{"compound": "monoclinic barium scandium bromide BaScBr5", "space_group": "No. 15", "method": "r²SCAN+rVV10", "total magnetic moment per formula unit [μB]": 0.00}
{"compound": "orthorhombic iron nickel boride FeNiB2", "space_group": "No. 26", "method": "DFT-PBE", "magnetic moment per formula unit [μB]": 0.00}